We ran r2SCAN meta-GGA on In in place of Si at the interface of ZrSi(001) on Si(111) (0.49×10¹⁴ per cm²) (remark: the contact is strongly strained; an idealized interface; this method failed its lab check) and found that its interfacial segregation energy (Si bulk reference) is -0.95 eV and its interface segregation energy with respect to a bulk-like site in ZrSi is -1.61 eV.
We ran PBEsol+D3(BJ) on TeP2O6F2 [P-3] and found that its hole eff. mass (directional harmonic avg.) is 2.554 m₀.
We ran HSE06 with spin–orbit coupling on Ta2NiS5 [Cmcm] and found that its σ/τ at zero doping and T = 300 K is 0.00072 ×10¹⁸ per Ω m s, its σ/τ at zero doping and T = 600 K is 0.16 ×10¹⁸ per Ω m s and its σ/τ at zero doping and T = 900 K is 1.1 ×10¹⁸ per Ω m s.
When Cu4YZr [Pmmm] is calculated with r2SCAN meta-GGA, the absorption cross section per unit volume of a small sphere in water from 400 to 700 nm is 23 μm²/μm³ and the absorption cross section per unit volume of a small sphere in water from 700 to 1350 nm is 3.5 μm²/μm³.